Simulation summary

alpha-tin, under an applied pressure of 2 GPa
functional: DFT-PBEsol
cell length a: 6.448 Å
crystal density: 5.881 g/cm³
avg. NN distance r_NN: 2.792 Å
shortest center-to-vertex distance in the Sn coordination polyhedron: 2.792 Å
longest Sn–neighbour distance in the first coordination sphere: 2.792 Å
volumetric strain: -4.216 %
measured: Sn (Fd-3m) at ambient pressure: a = 6.49 Å (293 K, semiconducting tin); Sn (gray, cubic, Fd-3m) at ambient pressure: density 5.769 g/cm³ (298 K)

beta-PdCu, uniaxially strained by +2% along [110], zero transverse strain
functional: MEAM (force field)
strain energy E_s: 3.805 meV atom⁻¹
uniaxial normal stress (compression negative): 4.673 GPa

GaSb, doped with 10^17.4 cm⁻³ Be, grown at 600 °C with anion share 0.5
functional: VASP (PBEsol)
log10 p (cm^-3): 19.39
log₁₀ of the charge carried by compensating defects in e per cm³: 14.08
supersaturation in energy terms: -0.736 eV

Pt3In (Pm-3m, cubic), in the unit cell of Ag3In
functional: DFT-PBEsol
λ: 0.633
electronic MFP λ_e (T = 300 K): 3.110 nm

rock-salt AgCl (Fm-3m), at 2 GPa
functional: DFT (LDA)
hole effective mass (harmonic mean over directions): 0.557 m_e
G_H: 8.70 GPa
Young's modulus (Voigt–Reuss–Hill average): 25.19 GPa
single-crystal elastic constant C11: 116.9 GPa
single-crystal elastic constant C12: 61.35 GPa
measured: AgCl (Fm-3m) at ambient pressure: shear modulus 7.1 GPa, Young's modulus 19.99 GPa (single crystal), C12 36.2 GPa (single crystal, 293 K, ultrasonic); AgCl (cubic, Fm-3m) at ambient pressure: C11 59.6 GPa (single crystal, 298 K)

cesium chlorate (R3m, rhombohedral)
functional: r²SCAN+rVV10
net magnetization: 0.00 μ_B/atom

Pb2SnS3 (P-3m1, trigonal)
functional: DFT-PBEsol
volume per atom: 25.0 A^3/atom

NaAlS2 (I4/mcm, tetragonal)
functional: DFT-r2SCAN
crystal density: 2.37 g/cm³
energy above the convex hull of competing phases: 44 meV atom⁻¹
energy of cohesion: 4.02 eV/atom